First-principles data

* SnGa4S7 (space group Pc, monoclinic), n-type carriers: r2SCAN+SOC thermopower at 300 K for a doping level of 1e+18 cm⁻³ -424 μV K⁻¹, thermopower at 300 K for a doping level of 1e+19 cm⁻³ -232 μV K⁻¹, thermopower at 300 K for a doping level of 1e+20 cm⁻³ -86 μV K⁻¹, thermopower at 300 K for a doping level of 1e+21 cm⁻³ -38 μV K⁻¹
* IrAs3 (space group Im-3, cubic), p-type carriers: HSE06+SOC thermopower at 300 K for a doping level of 1e+18 cm⁻³ 203 μV K⁻¹, thermopower at 300 K for a doping level of 1e+19 cm⁻³ 68 μV K⁻¹, thermopower at 300 K for a doping level of 1e+20 cm⁻³ 23 μV K⁻¹
* SrBe3O4 (space group P-62c), holes: r2SCAN+SOC thermopower at 300 K for a doping level of 1e+18 cm⁻³ 642 μV K⁻¹, thermopower at 300 K for a doping level of 1e+19 cm⁻³ 445 μV K⁻¹, thermopower at 300 K for a doping level of 1e+20 cm⁻³ 256 μV K⁻¹, thermopower at 300 K for a doping level of 1e+21 cm⁻³ 114 μV K⁻¹
* BiLaO3 (space group Pnma, orthorhombic), p-type carriers: r2SCAN+SOC thermopower at 300 K for a doping level of 1e+18 cm⁻³ 532 μV K⁻¹, thermopower at 300 K for a doping level of 1e+19 cm⁻³ 335 μV K⁻¹, thermopower at 300 K for a doping level of 1e+20 cm⁻³ 153 μV K⁻¹, thermopower at 300 K for a doping level of 1e+21 cm⁻³ 41 μV K⁻¹
* PdTa2Se6 (space group C2/m, monoclinic), p-type carriers: HSE06+SOC thermopower at 300 K for a doping level of 1e+18 cm⁻³ -12 μV K⁻¹, thermopower at 300 K for a doping level of 1e+19 cm⁻³ -12 μV K⁻¹, thermopower at 300 K for a doping level of 1e+20 cm⁻³ -9 μV K⁻¹, thermopower at 300 K for a doping level of 1e+21 cm⁻³ 3 μV K⁻¹
* Y4C7 (space group P21/c), electrons: r2SCAN+SOC (remark: The undoped crystal's own electrons and holes change the coefficient by 10 μV/K or more up to 10¹⁹ per cm³ at 300 K, up to 10¹⁹ at 600 K and up to 10²⁰ at 900 K, and the second set's often at heavier doping and lower temperature too. Those values hang on the gap, and on giving electrons and holes the same relaxation time. r2SCAN usually makes a gap too narrow. HSE06 gives these bands a gap of 0.33 eV) thermopower at 300 K for a doping level of 1e+18 cm⁻³ -84 μV K⁻¹, thermopower at 300 K for a doping level of 1e+19 cm⁻³ -158 μV K⁻¹, thermopower at 300 K for a doping level of 1e+20 cm⁻³ -59 μV K⁻¹
* NaAuS2O8 (space group P21/c, monoclinic), n-type carriers: r2SCAN+SOC (remark: The electrons are so heavy that they may hop rather than move in bands, which the calculation assumes) thermopower at 300 K for a doping level of 1e+18 cm⁻³ -820 μV K⁻¹, thermopower at 300 K for a doping level of 1e+19 cm⁻³ -621 μV K⁻¹, thermopower at 300 K for a doping level of 1e+20 cm⁻³ -423 μV K⁻¹, thermopower at 300 K for a doping level of 1e+21 cm⁻³ -220 μV K⁻¹
* D024 Pd3Hf (space group P63/mmc, hexagonal), n-type carriers: HSE06+SOC thermopower at 300 K for a doping level of 1e+18 cm⁻³ 1 μV K⁻¹, thermopower at 300 K for a doping level of 1e+19 cm⁻³ 1 μV K⁻¹, thermopower at 300 K for a doping level of 1e+20 cm⁻³ 1 μV K⁻¹, thermopower at 300 K for a doping level of 1e+21 cm⁻³ 2 μV K⁻¹
* Sc2SeS2 (space group Immm, orthorhombic), n-type carriers: HSE06+SOC thermopower at 300 K for a doping level of 1e+18 cm⁻³ -435 μV K⁻¹, thermopower at 300 K for a doping level of 1e+19 cm⁻³ -244 μV K⁻¹, thermopower at 300 K for a doping level of 1e+20 cm⁻³ -111 μV K⁻¹, thermopower at 300 K for a doping level of 1e+21 cm⁻³ -66 μV K⁻¹
* cubic CdO2 (space group Pa-3), electrons: r2SCAN+SOC thermopower at 300 K for a doping level of 1e+18 cm⁻³ -725 μV K⁻¹, thermopower at 300 K for a doping level of 1e+19 cm⁻³ -526 μV K⁻¹, thermopower at 300 K for a doping level of 1e+20 cm⁻³ -327 μV K⁻¹, thermopower at 300 K for a doping level of 1e+21 cm⁻³ -121 μV K⁻¹
* Sn2Zn2Sb3As (space group C2, monoclinic), n-type carriers: HSE06+SOC thermopower at 300 K for a doping level of 1e+18 cm⁻³ -182 μV K⁻¹, thermopower at 300 K for a doping level of 1e+19 cm⁻³ -121 μV K⁻¹, thermopower at 300 K for a doping level of 1e+20 cm⁻³ -47 μV K⁻¹
* MgAl2Te2Se2 (space group C2), holes: HSE06+SOC thermopower at 300 K for a doping level of 1e+18 cm⁻³ 524 μV K⁻¹, thermopower at 300 K for a doping level of 1e+19 cm⁻³ 335 μV K⁻¹, thermopower at 300 K for a doping level of 1e+20 cm⁻³ 192 μV K⁻¹, thermopower at 300 K for a doping level of 1e+21 cm⁻³ 75 μV K⁻¹